Simulation summary

| compound | symmetry | method | remark | result |
|---|---|---|---|---|
| KIrS2 | R-3m | DFT (PBEsol) | - | ε_s 11 |
| Mg3Hg2Se5 | I-4m2 | r2SCAN meta-GGA | signs depend on the cell's orientation | second-order non-linear optical coefficient d31 -39.6 pm/V |